Simulation summary

We ran HSE06 on SrTe3S6 (space group Cmc21) and found that its theoretical band-gap energy is 1.12 eV.
When cubic TiCo7 (space group Fm-3m) is calculated with PBEsol, the a-axis length is 7.000 Å, the theoretical density is 8.915 g cm⁻³, the average distance from each atom to its closest neighbor is 2.475 Å, the minimum first-shell distance around Ti is 2.475 Å and the maximum distance from Ti to its first-shell neighbors is 2.475 Å.
When monoclinic La6AsTe5 (space group C2/m) is calculated with r2SCAN+rVV10, the shear modulus G is 29.4 GPa, the Young modulus is 76.0 GPa, the Poisson ratio (ν) is 0.29, the theoretical density is 6.48 g cm⁻³, the bulk modulus B is 60.8 GPa and the elastic anisotropy index Aᵁ is 3.2.
When tetragonal Ta2RuPtSn2 (space group I-42d) is calculated with r2SCAN, the maximum longitudinal piezoelectric modulus e is 0.96 C m⁻², the longitudinal piezoelectric d constant maximised over direction is 5.9 pC/N, the largest shear piezoelectric modulus d is 10.9 pC/N, the hydrostatic piezoelectric strain coefficient (magnitude) is 0.0 pC/N, the effective g_33 along the optimum direction is 23.4 mV m/N and the highest electromechanical coupling constant K² (thickness mode) is 1.3 %.
When tetragonal Zr3NbFe2 (space group P4/mmm) is calculated with HSE06, the elastic modulus C33 is 209.3 GPa, the elastic modulus C44 is 92.74 GPa, the Voigt-Reuss-Hill Poisson ratio ν_VRH is 0.269, the polycrystalline longitudinal sound velocity is 5.783 km s⁻¹, the isotropic aggregate V_S is 3.252 km s⁻¹ and the Debye temperature Θ_D from the average sound velocity is 416.1 K.
When tetragonal Sr2Pd5Sb2 (space group P4/mmm) is calculated with r2SCAN, the DOS at E_F is 0.40 per eV per atom.
When monoclinic PbMgBr4 (space group P2/m) is calculated with r2SCAN+SOC, the SOC-induced valence-band spin splitting is 0.00 meV, the valence-band spin-splitting coefficient α is 0.00 eV Å, the magnitude of the conduction-band spin splitting is 0.00 meV and the spin-splitting coefficient α_CB is 0.00 eV Å.
When trigonal EuGe3I8 (space group P3m1) is calculated with r2SCAN+rVV10, the magnitude of m_s(Eu) with SOC is 6.88 μB and the net spin magnetisation including spin-orbit coupling is 6.98 μB per formula unit.
We ran r2SCAN on orthorhombic Fe2B7 (space group Pbam) and found that its d ln μ/d ln V of the magnetic moment μ is 2.76 and its bulk modulus B is 261 GPa.
When tetragonal LaMgSn2 (space group I-42m) is calculated with HSE06+SOC, the a-axis electrical conductivity per relaxation time σ/τ of the undoped material at 300 K is 78 ×10¹⁸ per Ω m s, the a-axis electrical conductivity per relaxation time σ/τ of the undoped material at 600 K is 80 ×10¹⁸ per Ω m s, the a-axis electrical conductivity per relaxation time σ/τ of the undoped material at 900 K is 83 ×10¹⁸ per Ω m s, the σ_c/τ (undoped, 300 K) is 47 ×10¹⁸ per Ω m s, the σ_c/τ (undoped, 600 K) is 48 ×10¹⁸ per Ω m s and the σ_c/τ (undoped, 900 K) is 49 ×10¹⁸ per Ω m s.
When the Fe (110)/AlGaAs2 (112) [zincblende (110)] interface, lattice match 2 is calculated with r2SCAN+rVV10 (remark: this method failed a lab check: work of separation), the separation work is 2.63 J/m^2.
We ran r2SCAN on monoclinic Tl2PbTeO8 (space group P2/m) and found that its average volume per atom is 13.7 Å³/atom.
When orthorhombic Ti2TaSn (space group Cmcm) is calculated with r2SCAN, the shear modulus G is 64 GPa and the Young modulus is 168 GPa.
We ran r2SCAN+rVV10 on monoclinic Y6Bi2SbTe3 (space group C2/m) and found that its unscreened free-electron (Drude) plasma energy is 4.07 eV, its minimum Drude plasma frequency over polarization directions is 3.79 eV, its lowest plasmon energy is 1.29 eV, its optical transparency window width ΔE above the plasmon is 0.00 eV, its total solar absorptance of an opaque surface is 59 % and its T_lum (film thickness 10 nm) is 49 %.
When orthorhombic lead zirconate (PbZrO3) (space group Amm2) (+1.5% strain applied along the [001] axis) is calculated with CHGNet 0.3.0+D3(BJ) (machine-learned potential), the total energy per atom referenced to zero strain is 0.940 meV/atom and the uniaxial stress (tension positive) is 1.383 GPa.
We ran PBEsol on orthorhombic BaAl2Se2Te2 (space group Cccm) (-2% strain applied along the [100] axis) and found that its total energy per atom referenced to zero strain is 2.476 meV/atom and its uniaxial stress (tension positive) is -1.260 GPa.